## largely disordered CrZr gate on ZrO<sub>2</sub>, with 7 interfacial O atoms per nm²
r2SCAN results
remark: a learned potential made the glass; this method failed its lab check
effective gate work function φ<sub>m</sub>,eff: 3.426 eV

## LaTc gate on SiO<sub>2</sub>
r2SCAN results
remark: a learned potential made the glass
effective gate work function φ<sub>m</sub>,eff: 3.02 eV
Φ<sub>m</sub>,vac (separated metal slab): 2.67 eV
ideal work of separation with unrelaxed surfaces: 2.15 J/m2

## Y<sub>3</sub>Pt gate on HfO<sub>2</sub>
r2SCAN results
remark: a learned potential made the glass; this method failed a lab check: effective work function on HfO₂
effective gate work function φ<sub>m</sub>,eff: 3.275 eV

## crystalline HfVN2 on amorphous HfO2 with 7 O/nm² between them
r2SCAN results
remark: a learned potential made the glass; this method failed its lab check
effective gate work function φ<sub>m</sub>,eff: 4.998 eV